Calculated properties

1. Be3Mg5S6Se2 (P3m1): HSE unit-cell volume (16 atoms) 322.8 Å³, volume per atom 20.18 Å³
2. P2Se5 (P2_1/c): MS2 conventional cell volume 821.8 Å³, number of formula units Z 4, volume per atom 29.35 Å³
3. Ti2ZrVSi4 (titanium zirconium vanadium silicide) (Pmmm): GGA-PBEsol unit cell volume 116.7 Å³, number of formula units Z 1
4. RbCaSb (rubidium calcium antimonide) (P4/nmm): HSE volume of the unit cell (6 atoms) 248.3 Å³
5. γ′-GaSe: DFT-LDA unit cell volume (hexagonal axes, 12 atoms) 282.7 Å³
6. Na2LiMoF6 (sodium lithium molybdenum fluoride) (Fm-3m): DFT-LDA conventional cell volume 473.7 Å³, number of atoms in the cell 40, volume per atom 11.84 Å³
7. WMo3S4Te4 (P3m1): rVV10 unit-cell volume 267.0 Å³, number of atoms in the cell 12, volume per atom 22.25 Å³
8. H2Zn4AsPO10 (P1): GGA-PBE volume of the unit cell (18 atoms) 205.5 Å³